Calculated properties

Crystal  Symmetry  Case  Method  Remark  Result
Ba2InSn  P21/m  -  r2SCAN  -  magnetization M 0.00 Bohr magnetons per atom
Cd4OF6  P42/nmc  -  r2SCAN  -  r2SCAN-BTE phonon thermal conductivity at 300 K, maximised over all directions 3.23 W/m·K
La2Zn6Ge3  P-62m  dilute C replacing Ge  r2SCAN  with a chemical potential of -0.32 eV for the replaced atom  enthalpy of solution from the pure element 2.64 eV
Bi2Ge3Te6  R-3m  negative charge carriers (e⁻)  HSE06 with spin–orbit coupling  -  thermoelectric power (TEP) at 600 K with doping of 1e+20 per cubic centimetre -88 μV K⁻¹
C18H13N3  P-1  -  r²SCAN+rVV10  -  m*_DOS (electrons) 7.7 m_e; effective conduction band density of states (300 K) 5.3e+20 cm^-3; energy separation to the next conduction band 0.02 eV; mh 4.9 m_e; hole DOS effective mass 5.9 m_e; effective density of states at the valence band edge at 300 K 3.6e+20 cm^-3
Pd4Zn  R-3m  -  r2SCAN  -  electric field gradient Vzz at Zn -6.05 ×10²¹ V/m²; zinc electric field gradient (EFG) asymmetry parameter 0.00; magnitude of CQ(Zn) 17.9 MHz; maximum zinc nuclear quadrupole resonance (NQR) frequency 5.36 MHz
Nd3GaO6  Cmc21  -  r2SCAN  -  √⟨u_a²⟩ of O at 298 K 0.085 angstrom; u_rms(O) along b at 298 K 0.081 angstrom; root mean square atomic displacement (O, ∥ c, 298 K) 0.078 angstrom
PdIn2Ga3  P63/mmc  -  r2SCAN  -  C11 89.1 GPa; C12 64.8 GPa; C13 55.1 GPa; C33 116 GPa; C44 24.2 GPa
CaLaPd2Cu2  P-3m1  -  r2SCAN  -  dNN(Pd–Cu) 2.50 angstrom; dNN(Ca–Cu) 3.10 angstrom; dNN(La–Pd) 3.14 angstrom
InSbTe3  R3m  p-type carriers  r²SCAN with spin–orbit coupling  The undoped crystal's own electrons and holes change the coefficient by 10 μV/K or more up to 10¹⁹ per cm³ at 300 K, up to 10²⁰ at 600 K and up to 10²⁰ at 900 K, and the second set's often at heavier doping and lower temperature too. Those values, of which some even have their sign reversed, hang on the overlap, and on giving electrons and holes the same relaxation time. r2SCAN can close a real gap. HSE06 gives these bands a gap of 0.12 eV  thermoelectric power (TEP) at 300 K with doping of 1e+18 per cubic centimetre -68 μV K⁻¹; thermoelectric power (TEP) at 300 K with doping of 1e+19 per cubic centimetre -14 μV K⁻¹; thermoelectric power (TEP) at 300 K with doping of 1e+20 per cubic centimetre 60 μV K⁻¹; thermoelectric power (TEP) at 300 K with doping of 1e+21 per cubic centimetre 36 μV K⁻¹
Al-Si-Ba-O-N glass (cation ratio Al:Si:Ba = 58:35:7, N/(N+O) = 0.4)  -  -  r²SCAN+rVV10  a learned potential made the glass  Cahill minimum lattice thermal conductivity at 300 K 1.3 W/m·K; high-T Cahill-Watson-Pohl minimum thermal conductivity 1.7 W/m·K; longitudinal sound speed cL 7.65 km/s; shear wave velocity 4.28 km/s
SrBeSbH  P3m1  -  LAK  -  heat of formation -0.64 eV per atom
ordered Sn0.5Ge0.5O2  Cmmm  Al replacing Sn  r²SCAN with HSE06 band edges  further charges may be stable  unpaired electron count at charge 0 1; unpaired electron count at charge -1 0.00
Al2RuO5  P-3m1  -  r2SCAN  -  heat of formation -2.24 eV per atom
largely disordered Ru3Lu/a-ZrO2 stack, with 4.5 O/nm² at the interface  -  -  r2SCAN  a learned potential made the glass  separated-electrode WF 3.983 eV
AcAg2Zn3  P6/mmm  -  r2SCAN  -  spectral extent of optical hyperbolicity 0.00 eV; average interband ε₂ between 800 and 2500 nm 40
MnCr2HfS6  R3  -  r2SCAN  -  bulk modulus K 88 GPa
Rb2Np(PO4)2  P-3  -  r²SCAN+U  -  absolute local spin moment on Np including SOC 2.50 μ_B; spin contribution to the total magnetic moment with SOC 2.87 μB per formula unit
C12H7Cl4NO2S  P-1  -  r²SCAN+rVV10  -  electron effective mass me* at 7° to [1−10] 1.1 m_e; electron effective mass me* at 7° to [110] 3.2 m_e; electron effective mass in a direction tilted 2 degrees from the perpendicular to the ab plane 38 m_e
Y6NSe3S2  C2/m  -  r2SCAN  -  interband ε2 at 3 eV 2.7; interband ε2 at 5 eV 6.4
Al-Si-O-N glass (cation ratio Al:Si = 68:32, N/(N+O) = 0.31)  -  -  r²SCAN+rVV10  a learned potential made the glass  mean Born effective charge of aluminum 2.78 e; mean Born effective charge of nitrogen -2.23 e; mean Born effective charge of oxygen -1.91 e; mean Born effective charge of silicon 3.15 e
Ca2MgAu2Ga3  Cm  -  r2SCAN  -  average volume per atom 20.5 Å3/atom
V4IrNi3  R-3m  3 GPa  r2SCAN  doubtful  magnetization M 0.30 Bohr magnetons per atom
Nb2S9  P-1  F on S's site, site 2i at 0.4 0.09 0.21  HSE06  -  acceptor level (0/−) above Ev 0.65 eV; acceptor level (0/−) below Ec 1.39 eV